compound	space group	functional	result
Ga2Ge2Te5	P-3m1	rev-vdW-DF2	unit cell volume 244.4 Å³; number of formula units Z 1
YRe2GeC	Cmcm	PET-OMat-S (machine-learned potential)	unit cell volume 326.0 Å³; number of atoms in the cell 20
Ag3SbF12	P-1	r2SCAN	unit cell volume (16 atoms) 235.8 Å³; volume per atom 14.74 Å³
LiHgPb2	P4mm	r2SCAN	unit cell volume 99.16 Å³; number of atoms in the cell 4
Hf3AsN	Cmcm	r2SCAN	unit cell volume (20 atoms) 319.8 Å³
Fe2GaMoO6	R3	HSE06	unit cell volume (hexagonal axes) 310.2 Å³; number of formula units Z 3
Zr2Nb2Pd	I4/mmm	r2SCAN	unit cell volume (10 atoms) 190.4 Å³
In2GaP3	P-4m2	r2SCAN	unit cell volume 286.0 Å³; number of atoms in the cell 12; volume per atom 23.84 Å³
Cs3U2Ge2O11	P21/c	r2SCAN+U	unit cell volume 1384 Å³; number of atoms in the cell 72
LiGaO2	Pna21	revPBE	unit cell volume (16 atoms) 184.3 Å³; volume per atom 11.52 Å³
CrMoO6	P4/mmm	PBEsol	unit cell volume (8 atoms) 101.1 Å³
SnPbGe2Si2	P1	vdW-DF-C09	unit cell volume (Z = 1) 160.2 Å³
Sc3GaO	Pm-3m	r2SCAN	unit cell volume 81.55 Å³; number of atoms in the cell 5; volume per atom 16.31 Å³
Fe2CoAl	P4/mmm	PBEsol	unit cell volume 45.32 Å³; number of atoms in the cell 4; volume per atom 11.33 Å³
HfZr3O8	P-42m	LDA	unit cell volume 128.9 Å³; number of formula units Z 1
SbBPAs	R3m	WC	unit cell volume (hexagonal axes) 223.6 Å³; number of atoms in the cell 12; volume per atom 18.63 Å³
BiRuO3	P4mm	rev-vdW-DF2	unit cell volume (5 atoms) 64.22 Å³
NaSr3Ti4O12	Im-3m	r2SCAN	unit cell volume (Z = 2) 473.2 Å³
MgAg2SiSe4	I-42m	SCAN	unit cell volume (16 atoms) 398.2 Å³
Ca2GeO4	Fddd	r2SCAN	unit cell volume 780.3 Å³; number of atoms in the cell 56
Na2Mn8O9	I-4m2	r2SCAN	unit cell volume (38 atoms) 485.3 Å³
Nb3Rh3Ir2	Pmmm	r2SCAN	unit cell volume 121.6 Å³; number of formula units Z 1; volume per atom 15.20 Å³
Eu4TlAl	F-43m	PBE+U	unit cell volume (Z = 16) 3497 Å³
B2 AuZn	-	r2SCAN	unit cell volume (Z = 1) 31.21 Å³; volume per atom 15.61 Å³
NbWS3Te	Pm	PBE+D3(BJ)	unit cell volume (Z = 2) 233.6 Å³
TiIrGa2	Cmcm	r2SCAN	unit cell volume (Z = 4) 249.0 Å³
Hg2BeSeTe2	I-4m2	PBE	unit cell volume 357.0 Å³; number of formula units Z 2
Cs3FeO4	I4/mmm	r2SCAN	unit cell volume (16 atoms) 365.8 Å³; volume per atom 22.86 Å³
Cu2MnGaS4	I-42m	r2SCAN	unit cell volume 301.8 Å³; number of atoms in the cell 16; volume per atom 18.86 Å³
Sn2SeTe	R-3m	SevenNet-l3i5 (machine-learned potential)	unit cell volume (hexagonal axes, 12 atoms) 361.5 Å³
La2Pt3AgGa4	P-4m2	r2SCAN	unit cell volume 198.8 Å³; number of formula units Z 1
2H-CuGaO2	P63/mmc	PBEsol	unit cell volume (8 atoms) 87.04 Å³; volume per atom 10.88 Å³